First-principles data

Q: What does hybrid DFT (HSE06) give for U2PtC2 (space group I4/mmm)?
A: The density of states within about 0.2 eV of the Fermi energy is 0.412 states/eV per atom, the near-EF spin polarization is 59.84 % and the highest spin moment of any atom is 1.569 Bohr magnetons.

Q: What does OFR2 give for Mn3FeRh2 (space group P4/mmm)?
A: The density of states within about 0.2 eV of the Fermi energy is 0.672 states/eV per atom, the near-EF spin polarization is 80.99 % and the highest spin moment of any atom is 3.473 Bohr magnetons.

Task: estimate the vdW-DF2 result for Pt2Nb3Hf3 (space group #25).
Answer: density of states within about 0.2 eV of the Fermi energy 0.772 states/eV per atom

Task: estimate the DFT (LDA) result for AgLi2Sb (space group #38).
Answer: density of states within about 0.2 eV of the Fermi energy 0.344 states/eV per atom and avg. Fermi velocity vF 3.663 10⁵ m/s

Q: What does r2SCAN+SOC give for ZrAu2In (space group Pmmm) (on the lattice of ZrIr2In)?
A: The density of states within about 0.2 eV of the Fermi energy is 0.531 states/eV per atom and the avg. Fermi velocity vF is 5.529 10⁵ m/s.

Q: What does OFR2 give for CuPdCa2P2 (space group #187)?
A: The density of states within about 0.2 eV of the Fermi energy is 0.230 states/eV per atom.

Task: estimate the DFT-PBEsol result for SmCo2P2 (space group I4/mmm) (-0.8% uniaxial strain along [001]).
Answer: density of states within about 0.2 eV of the Fermi energy 2.048 states/eV per atom, near-EF spin polarization 78.44 %, highest spin moment of any atom 5.297 Bohr magnetons, energy difference ΔE with respect to the unstrained lattice 0.238 meV/atom and uniaxial stress (+ tensile, − compressive) -0.898 GPa

Task: estimate the SOGGA result for a (11-20)-oriented CuRu surface (space group #187) (film 6.5 angstroms in thickness).
Answer: density of states within about 0.2 eV of the Fermi energy 0.982 states/eV per atom